Crystal & Symmetry & Theory & Energy above hull (E$_{hull}$) [meV/atom] & Cohesive energy of the solid [eV per atom] & Density of states at the Fermi energy [per eV per atom] & Bare Sommerfeld coefficient [mJ/(mol K²)] & Crystal density [g/cm3] \\
\hline
LaPd$_3$Ga$_9$ & C2/m, monoclinic & r2SCAN & 112 & 3.67 & 0.33 & 10.3 & 8.12 \\